First-principles data

[DFT (r2SCAN)] Sr2Pt2Cu (space group Immm, No. 71): plasma energy = 4.2 eV, root mean square Fermi speed = 0.70 ×10⁶ m/s, states of both spins at Fermi level = 0.31 per eV per atom, electron phonon coupling lambda = 0.20, transport electron phonon coupling = 0.19, phonon energy below which half of the transport coupling lies = 9.8 meV
[DFT (r2SCAN)] BaZnIn2Sn (space group I4mm, No. 107): plasma energy = 3.4 eV, root mean square Fermi speed = 0.76 ×10⁶ m/s, states of both spins at Fermi level = 0.21 per eV per atom, electron phonon coupling lambda = 0.30, transport electron phonon coupling = 0.31, phonon energy below which half of the transport coupling lies = 8.7 meV
[DFT (r2SCAN)] NiCuZn2 (space group P4/mmm, No. 123): plasma energy = 7.4 eV, root mean square Fermi speed = 0.79 ×10⁶ m/s, coupling weighted logarithmic mean phonon energy = 15 meV, coupling weighted root mean square phonon energy = 18 meV, lambda times mean square phonon energy = 72 meV², phonon energy below which half of lambda lies = 17 meV